Simulation summary

NaCa3MgOs2Si2 [P4/nmm] by r2SCAN+rVV10 -> magnetic moment 0.00 μB/formula unit
PtAuF6 [No. 2] by r2SCAN meta-GGA -> magnetic moment per formula unit 0.00 μB
Rb4MgNi3F12 [No. 65] by r2SCAN meta-GGA (remark: another spin order may be lower) -> magnetic moment 2.0 μB/formula unit
BaGdI4 [No. 15] by r2SCAN+rVV10 -> total spin moment 0.00 μB per formula unit
NiTi11O24 [No. 3] by r2SCAN+U -> magnetic moment per formula unit 0.00 μB
AgPd5S8 [No. 216] by r2SCAN meta-GGA -> total spin moment 0.00 μB/formula unit
Zr3CoZn2 [No. 123] by r2SCAN meta-GGA -> net magnetic moment 0.00 μB/formula unit
Rh2VO6 [P321] by r2SCAN meta-GGA -> magnetic moment per formula unit 1.00 μB
AgPd3S4 [No. 65] by r2SCAN meta-GGA -> magnetic moment 0.00 μB/formula unit
Al2VO5 [C2/c] by r2SCAN+U -> net moment m per formula unit 0.00 μ_B
Ra3SrTe4 [No. 221] by r2SCAN+rVV10 -> net moment m per formula unit 0.00 μ_B
Ba4Te3 [No. 220] by r2SCAN+rVV10 -> net magnetic moment 1.94 μB/formula unit